Simulation summary

formula & symmetry & system & theory & result \\
\hline
rutile germanium dioxide & P4$_2$/mnm, No. 136 & germanium-site vacancy & r2SCAN with HSE06 band edges & reorganization energy for electron capture by the q = -1 defect 0.47 eV; average phonon energy for electron capture in charge state -1 66 meV; Huang–Rhys factor (lower bound) for electron capture in the -1 charge state 7.2 \\
ordered AgTe$_{0.5}$S$_{1.5}$ & Cc, No. 9 & silver antisite on the tellurium site & r2SCAN with HSE06 band edges & reorganization energy for electron capture by the q = 0 defect 0.26 eV; average phonon energy for electron capture in charge state 0 21 meV; 300 K emission peak width (FWHM) for capture of a CBM electron by the 0 charge state 0.28 eV \\